Calculated properties

HSE06 predicts that Rb2NaAs in Cmcm has a unit cell volume (Z = 4) of 614.4 Å³.
r2SCAN predicts that Bi2CdRhO6 in R3 has a cell volume V (hexagonal axes, 30 atoms) of 411.3 Å³ and a volume per atom of 13.71 Å³.
PBEsol gives In3GaS3Se3 in R3 a conventional cell volume (hexagonal axes) of 679.1 Å³ and a number of formula units Z of 3.
HISS gives RuNiCoGa in F-43m a cell volume of 199.4 Å³ and a number of atoms in the cell of 16.
PBEsol gives Sc2Cu2Sn in P4/mbm a unit-cell volume (Z = 2) of 173.9 Å³.
PET-OMAD-S (machine-learned potential) gives MgHfZnCd in Cm a unit cell volume (32 atoms) of 599.8 Å³.
r2SCAN+D3(BJ) gives HfH2S2 in C2/m a cell volume V of 189.2 Å³ and a number of formula units Z of 2.
PBEsol gives ordered Cd0.5Hg0.5CuS2 in P3m1 a unit-cell volume (8 atoms) of 163.7 Å³.